We ran r²SCAN on NdP3O9 (C2221) and found that its 44 component of the elastic stiffness tensor in Voigt notation is 14.7 GPa, its 55 component of the elastic stiffness tensor in Voigt notation is 21.8 GPa and its 66 component of the elastic stiffness tensor in Voigt notation is 32.7 GPa.

When Y2MgNi2 (P4/mbm) is calculated with r²SCAN, the ρ × λ (worst axis) is 16.8 ×10⁻¹⁶ Ω m².

When a H interstitial defect in GaAlSb2 (I-42d) (at the allowed chemical potentials that minimize its formation energy) is calculated with r²SCAN+rVV10 with HSE06 band edges, the energy of defect formation with the Fermi level at the gap centre is 1.58 eV.

We ran revPBE+D3 on AlV4S8 (F-43m) and found that its magnetic moment is 0.08 μB per atom.

We ran r²SCAN+rVV10 on the (100) surface of K2PdSnS4 (I4/mcm) and found that its valence band maximum below the vacuum level is 5.70 eV.

When a (10-11) slab of MnAl2Si (P6_3/mmc) (terminated by Al over AlSi) is calculated with r²SCAN, the electron work function is 4.40 eV.

When Ta6Zn7 (R-3m) is calculated with r²SCAN, the free-carrier plasma frequency is 2.39 eV, the rms Fermi velocity ⟨v_F²⟩^(1/2) is 3.29 ×10⁵ m/s, the ρλ is 30.8 ×10⁻¹⁶ Ω m², the smallest principal plasma frequency is 2.04 eV, the ωp,max is 2.98 eV and the product of resistivity and electron mean free path along the most favourable axis is 22.3 ×10⁻¹⁶ Ω m².

We ran r²SCAN on W2Cr (Cmcm) and found that its E_form is 0.14 eV/atom.